ordered Sr2As0.5P0.5 (space group Cmcm)
functional: PET-OMAD-S (machine-learned potential)
volume of the unit cell (24 atoms): 737.5 Å³
volume per atom: 30.73 Å³

LaAgSb2 (space group P4/nmm)
functional: r2SCAN+D4
conventional cell volume (8 atoms): 212.1 Å³

TlBiSn2S6 (space group Pmn21)
functional: r2SCAN+rVV10
cell volume: 466.0 Å³
number of formula units Z: 2

BaSrZnN2 (space group I4mm)
functional: DFT-LDA
unit cell volume (10 atoms): 196.2 Å³

Hf2Au3Zn (space group P4mm)
functional: OFR2
unit cell volume (Z = 1): 105.9 Å³

TaLiS2 (space group P63/mmc)
functional: r2SCAN meta-GGA
cell volume V (Z = 2): 149.6 Å³

TiCoBi (space group F-43m)
functional: DFT (PBEsol)
unit-cell volume: 210.7 Å³
number of formula units Z: 4

Ba6Sr4O (space group P-4)
functional: r2SCAN meta-GGA
unit cell volume (11 atoms): 632.9 Å³

BaFe2Ga5 (space group Immm)
functional: HSE06 hybrid DFT
unit cell volume (Z = 2): 319.5 Å³

germanium-I
functional: RPBE
unit cell volume (8 atoms): 198.6 Å³

ScNb2O6 (space group P4_2/mnm)
functional: r2SCAN+rVV10
unit cell volume (Z = 2): 212.6 Å³

SrCaZr2O6 (space group Pmc2_1)
functional: HSE06 hybrid DFT
unit cell volume: 266.6 Å³
number of atoms in the cell: 20